First-principles data

r2SCAN+D3(BJ) gives Sn4S5Te3 (space group P3m1) a unit-cell volume of 315.2 Å³ and a number of formula units Z of 1. GFN1-xTB (tight binding) predicts that orthorhombic InGa₂PAs₂ (space group No. 44) has a cell volume of 288.0 Å³ and a number of atoms in the cell of 12. DFT-r2SCAN predicts that tetragonal HfTa₂Ru₃ intermetallic (space group No. 123) has a volume of the unit cell (6 atoms) of 96.66 Å³. r2SCAN+rVV10 gives LaAg3Sb2S6 (space group R3) a unit cell volume (hexagonal axes) of 977.8 Å³ and a number of atoms in the cell of 36. DFT-r2SCAN predicts that TiSiC2 (space group R3m) has a cell volume V (hexagonal axes) of 140.5 Å³ and a number of atoms in the cell of 12. DFT (LDA) predicts that hexagonal ThRhSn intermetallic (space group No. 189) has a unit cell volume of 193.1 Å³ and a number of atoms in the cell of 9. PET-OMAD-S (machine-learned potential) gives trigonal PtIr₂ intermetallic (space group No. 164) a unit cell volume of 43.06 Å³ and a number of atoms in the cell of 3. DFT-r2SCAN predicts that tetragonal zirconium tantalum tungsten carbide (Zr₂TaW₂C₃) (space group No. 139) has a unit cell volume (16 atoms) of 214.9 Å³. BLYP gives YPd2In (space group Fm-3m) a unit cell volume of 331.8 Å³ and a number of atoms in the cell of 16. PET-MAD-S 1.6 (machine-learned potential) gives V3Si4As2 (space group C222) a cell volume (Z = 2) of 237.4 Å³. DFT-PBE predicts that trigonal GeSiCSn (space group No. 156) has a cell volume of 76.03 Å³ and a number of formula units Z of 1. DFT-PBEsol gives K4HgP2 (space group R-3m) a volume of the unit cell (hexagonal axes, 21 atoms) of 727.1 Å³ and a volume per atom of 34.62 Å³. DFT-r2SCAN predicts that hexagonal YAu₅ intermetallic (space group No. 189) has a volume of the conventional unit cell of 114.5 Å³ and a number of atoms in the cell of 6. DFT-r2SCAN gives rhombohedral Sr₂BiSbO₆ (space group No. 148) a unit cell volume (hexagonal axes) of 444.0 Å³ and a number of formula units Z of 3. r2SCAN+rVV10 predicts that triclinic Ga₂OF₄ (space group No. 2) has a unit cell volume of 147.7 Å³ and a number of formula units Z of 2. SevenNet-l3i5 (machine-learned potential) predicts that L12 ZrAl3 (space group Pm-3m) has a unit cell volume (4 atoms) of 69.28 Å³. DFT-r2SCAN gives cubic zinc tungsten oxide (Zn₃W₃O₈) (space group No. 198) a volume of the unit cell of 619.9 Å³ and a number of formula units Z of 4. DFT-r2SCAN predicts that layered perovskite Sr₂RuO₄ (space group No. 139) has a unit cell volume (Z = 2) of 192.1 Å³ and a volume per atom of 13.72 Å³. DFT-PBE predicts that monoclinic H₂PbCo₂As₂O₁₀ (space group No. 12) has a unit cell volume (Z = 2) of 383.0 Å³ and a volume per atom of 11.26 Å³. DFT-PBEsol predicts that diamond-cubic Ge (space group Fd-3m) has a volume of the conventional unit cell (8 atoms) of 182.9 Å³. DFT-r2SCAN predicts that rhombohedral lithium aluminum oxide (Li₄Al₂₀O₃₁) (space group No. 146) has a unit-cell volume (hexagonal axes) of 1478 Å³ and a number of atoms in the cell of 165. DFT-HSE06 predicts that InP10N17 (space group Cm) has a cell volume V (Z = 2) of 697.8 Å³ and a volume per atom of 12.46 Å³. rev-vdW-DF2 predicts that monoclinic Ge₄SSe₃ (space group No. 6) has a unit-cell volume of 182.6 Å³ and a number of formula units Z of 1. DFT-r2SCAN gives AuCu3-type YIn₃ (space group No. 221) a unit cell volume (Z = 1) of 98.32 Å³.